Task: estimate the r²SCAN+rVV10 result for Ge₂₂Se₅₅Te₂₃ glass (remark: a learned potential made the glass).
Answer: density 4.56 g/cm³

Task: estimate the r²SCAN+rVV10 result for MgPbGeO₄ in Pmc2₁.
Answer: density of states within about 0.4 eV of the Fermi level 0.103 states/eV per atom